CdMnSe2 (Cm)
functional: GGA-PBEsol
volume of the conventional unit cell: 206.2 Å³
number of formula units Z: 2
volume per atom: 25.78 Å³

orthorhombic BaC (Amm2)
functional: r2SCAN+rVV10
unit-cell volume: 231.7 Å³
number of atoms in the cell: 8
volume per atom: 28.96 Å³

rhombohedral Cd2Pb3S2Te3 (R3m)
functional: r2SCAN+rVV10
unit-cell volume (hexagonal axes, Z = 3): 1076 Å³

cubic CsRbO (F-43m)
functional: GGA-PBEsol
unit-cell volume (12 atoms): 327.6 Å³

orthorhombic CaFe2O4 (Pna21)
functional: r2SCAN+U
unit-cell volume (28 atoms): 424.2 Å³
volume per atom: 15.15 Å³

antifluorite Mg2Ge (Fm-3m)
functional: DFT-LDA
unit cell volume (Z = 4): 248.3 Å³
volume per atom: 20.69 Å³

orthorhombic RbPbCuF6 (Imma)
functional: r2SCAN meta-GGA
cell volume V: 598.0 Å³
number of atoms in the cell: 36

hexagonal CsZnP (P63/mmc)
functional: MACE-MPA-0 (machine-learned potential)
unit cell volume: 178.9 Å³
number of atoms in the cell: 6
volume per atom: 29.81 Å³